## Sr₃Ir₂Ge₃ in #63
DFT (r2SCAN) results
reflectance (λ = 450 nm): 38 %
reflectance (λ = 550 nm): 43 %
reflectance (λ = 633 nm): 45 %
reflectance (λ = 650 nm): 45 %

## Hf5Sn2C3 in R-3m
DFT (r2SCAN) results
reflectance (λ = 450 nm): 47 %
reflectance (λ = 550 nm): 48 %
reflectance (λ = 633 nm): 49 %
reflectance (λ = 650 nm): 48 %

## UCu₂Si₂ in #139
DFT (r2SCAN) results
reflectance (λ = 450 nm): 48 %
reflectance (λ = 550 nm): 50 %
reflectance (λ = 633 nm): 52 %
reflectance (λ = 650 nm): 52 %

## Sc₂Ni₃Si in #194
DFT (r2SCAN) results
reflectance (λ = 450 nm): 53 %
reflectance (λ = 550 nm): 55 %
reflectance (λ = 633 nm): 55 %
reflectance (λ = 650 nm): 57 %

## YbYAgS₃ in #12
DFT (r2SCAN) results
reflectance (λ = 450 nm): 25 %
reflectance (λ = 550 nm): 22 %
reflectance (λ = 633 nm): 21 %
reflectance (λ = 650 nm): 20 %

## BaNiRhZn in #160
DFT (r2SCAN) results
reflectance (λ = 450 nm): 50 %
reflectance (λ = 550 nm): 47 %
reflectance (λ = 633 nm): 50 %
reflectance (λ = 650 nm): 50 %

## Y2RhPt3Si4 in P-4m2
DFT (r2SCAN) results
reflectance (λ = 450 nm): 42 %
reflectance (λ = 550 nm): 43 %
reflectance (λ = 633 nm): 49 %
reflectance (λ = 650 nm): 50 %

## Mg3NiAl3Si2 in P-62m
DFT (r2SCAN) results
reflectance (λ = 450 nm): 59 %
reflectance (λ = 550 nm): 59 %
reflectance (λ = 633 nm): 66 %
reflectance (λ = 650 nm): 66 %

## CrFeCoSi in #216
DFT (r2SCAN) results
reflectance (λ = 450 nm): 58 %
reflectance (λ = 550 nm): 50 %
reflectance (λ = 633 nm): 50 %
reflectance (λ = 650 nm): 49 %

## Ba₂GaGe₃ in #69
DFT (r2SCAN) results
reflectance (λ = 450 nm): 40 %
reflectance (λ = 550 nm): 42 %
reflectance (λ = 633 nm): 34 %
reflectance (λ = 650 nm): 33 %

## HfNb₂Be₉ in #166
DFT (r2SCAN) results
reflectance (λ = 450 nm): 51 %
reflectance (λ = 550 nm): 52 %
reflectance (λ = 633 nm): 55 %
reflectance (λ = 650 nm): 56 %

## Y3IrAg in Fmmm
DFT (r2SCAN) results
reflectance (λ = 450 nm): 43 %
reflectance (λ = 550 nm): 51 %
reflectance (λ = 633 nm): 55 %
reflectance (λ = 650 nm): 56 %